{"formula": "Tl2O2ClI", "sg": "Pmm2", "case": "+1.2% biaxial strain in the (001) plane", "xc": "r²SCAN+D3(BJ)", "lowest zone-center optical phonon frequency (negative if imaginary) [cm-1]": 26.99}